Calculated properties

compound & space group & functional & result \\
\hline
RbInTe & Cmcm & a learned potential, harmonic, at constant volume, without any electrons' part, on a structure that the potential relaxed and DFT didn't & harmonic heat capacity at 298 K by a learned potential 73.5 J/(mol K) \\
Zr2Pd2Cu2GaAl & P-4m2 & r2SCAN & energy above the hull (EAH) 54 meV atom⁻¹; cohesive energy per atom 4.81 eV per atom; density of states at the Fermi energy 0.35 per eV per atom; Sommerfeld constant without mass enhancement 6.64 mJ/(mol K²); theoretical density 8.16 g/cm³ \\